DFT results

Crystal, Space group, System, Method, Remark, Result
K₂Fe₄Cm₂O₁₁, "Cmmm, orthorhombic", -, r2SCAN+U, -, DOS at EF 0.15 per eV per atom
Na2NbF6, P42/mnm, -, r2SCAN, -, convex hull distance ΔE_hull 8 meV per atom; cohesive energy Ec 4.75 eV per atom; volumetric mass density 3.27 g/cm^3
ScRhZn11, C2/m, -, r2SCAN, -, maximum ρλ over the transport axes 16.1 ×10⁻¹⁶ Ω m²
BaMn₂NP, "Cmcm, orthorhombic", -, r2SCAN, -, site-averaged Mn spin moment (incl. induced contributions) 4.15 Bohr magnetons
AuCu₁₅Zn₄, "P4/mmm, tetragonal", -, r2SCAN, -, N_3d(EF) of Cu in states/(eV·Cu atom) 0.086; N_5d(EF) of Au in states/(eV·Au atom) 0.075; N_3d(EF) of Zn in states/(eV·Zn atom) 0.006
BBe₂F₂O₃Tl, "R32, rhombohedral", -, r2SCAN, -, highest polar longitudinal optical phonon frequency 1384 1/cm
GeTe₃Ti, -, "neutral missing Ti atom (v_Ti) in a sheet, 30-atom cell, μi = μi(pure element)", HSE06, doubtful: it includes the strain energy of another functional's geometry, formation energy E_f 1.3 eV
BiPd₃Se, "Imma, orthorhombic", -, r2SCAN, -, average QTAIM charge of Pd -0.12 e; average QTAIM charge of Bi 0.65 e; average QTAIM charge of Se -0.30 e